Simulation summary

compound & method & unit-cell volume (Z = 1) [Å³] \\
\hline
tetragonal perovskite BaTiO$_3$ & PET-OMat-S (machine-learned potential) & 67.66 \\